Formula; Symmetry; Case; Functional; Remark; Result
CdHg2Se2Te; Imm2; -; DFT (PBEsol); -; lowest optical phonon at the zone centre (negative if imaginary) 22.46 cm⁻¹
Y3Mg2AlSi2O12 garnet; I4_1/acd, no. 142; start: r²SCAN; G₀W₀@r2SCAN; -; "least direct gap by G0W0 from r2SCAN 6.87 eV; excess of the least direct gap over the band gap by G0W0 from r2SCAN 0.05 eV"
HZO; Pc, no. 7; Al substitutional on Zr adjacent to a Mg substitutional on Hf (Al_{Zr}–Mg_{Hf}), compositionally ordered alloy; hybrid DFT (HSE06); "the host may rearrange around Al_Zr–Mg_Hf(0); Al_Zr–Mg_Hf can rearrange into a lower defect; the host may rearrange around Mg_Hf(0)"; binding energy (positive if they attract) (Al_Zr(0) + Mg_Hf(0) → Al_Zr–Mg_Hf(0)) 1.34 eV
Ba2Pd(AsO4)2; C2/m; electrons; r2SCAN + SOC; -; "highest power factor over relaxation time (300 K) 17 ×10¹⁰ W/(m K² s); highest power factor over relaxation time (600 K) 24 ×10¹⁰ W/(m K² s); highest power factor over relaxation time (900 K) 28 ×10¹⁰ W/(m K² s)"
Sr3TeO4I2; Amm2, no. 38; -; r2SCAN + SOC; -; "valence spin splitting 36 meV; conduction spin splitting 8 meV; conduction spin splitting coefficient α 0.18 eV Å"
ScIn6GaN8; P3m1, no. 156; -; PET-OMAD-S (machine-learned potential); -; "elastic constant C44 44.75 GPa; Poisson's ratio (Hill average) 0.335; longitudinal speed of sound in a polycrystal 5.712 km/s; transverse speed of sound in a polycrystal 2.847 km/s; elastic Debye temperature 387.1 K"
Na2CuF5; Imm2, no. 44; -; r2SCAN shifted to the HSE06 gap; -; "refractive index at 589 nm (along a) 1.66; refractive index at 589 nm (along b) 1.48; refractive index at 589 nm (along c) 1.49"
Rb3Y2(AsO4)3; Ia-3d, no. 230; -; a fit to the RPA's screening (on r2SCAN's bands); -; inverse range of the screening 1.36 Å⁻¹
wurtz-stannite Li2CdSiS4; -; -; r2SCAN shifted to the HSE06 gap; -; "refractive index at long wavelengths 2.11; electronic permittivity 4.45; refractive index at 589 nm 2.18; birefringence at long wavelengths 0.040; birefringence at 589 nm 0.053; Abbe number 22"
W3Al2Si4; C2, no. 5; (001) slab; DFT (r2SCAN); -; work function 4.32 eV
AgIrVO6; P-31c, no. 163; -; DFT (r2SCAN); -; "log moment slope with log volume 1.92; hydrostatic bulk modulus 78.7 GPa"
AgGaSi5; P4/mmm, no. 123; -; hybrid DFT (HSE06); -; volume 16.8 Å³/atom
WRu3; Pmmn, no. 59; -; DFT (r2SCAN); -; "interband ε2 (3 eV) 32; interband ε2 (5 eV) 12"
HgCdTe2; Pnma, no. 62; evaluated at temperature T = 300 K; r2SCAN+rVV10; -; "cubic forces at classical thermal displacements percent of harmonic 27; four phonon percent of heat carrying phonons scattering 33; tunnelling percent of conductivity 26"
Hf3AgGa2; P4/mmm; -; DFT (PBEsol); -; lowest optical phonon at the zone centre (negative if imaginary) 65.94 cm⁻¹
Ni3O4; Cmmm, no. 65; -; hybrid DFT (HSE06); -; calculated band gap 2.25 eV